DFT results

Calculations on Ta3Os (space group Pm-3n) with r²SCAN yield a magnetization M of 0.00 μ_B/atom.

With r²SCAN, we obtain for LiPt2O3 (space group R-3m) a computed smallest direct gap of 0.70 eV.